formula  space group  lab value  functional  refractive index  birefringence
SrCaP₂O₇  #5  -  r2SCAN, of the electrons alone, at long wavelengths  1.619  0.028
rhombohedral PbZrO₃  #160  PbZrO3 (Pbam): refractive index 2.16 (at 589 nm, least principal value)  r2SCAN, of the electrons alone, at long wavelengths  2.321  0.054
SnGeS2  R3m  -  r2SCAN, of the electrons alone, at long wavelengths  2.643  0.566
sulvanite-type Cu₃TaSe₄  -  -  r2SCAN, of the electrons alone  2.562  0.000
Sr₂OF₂  #156  -  r2SCAN, of the electrons alone, at long wavelengths  1.658  0.013
Li₃VS₄  #121  -  r2SCAN, of the electrons alone, at long wavelengths  2.150  0.011
KBrO3  R3m  refractive index 1.599 (trigonal, at 589 nm, along c)  r2SCAN, of the electrons alone, at long wavelengths  1.660  0.132
Cs3BiF6  Fm-3m  -  r2SCAN, of the electrons alone, at long wavelengths  1.510  0.000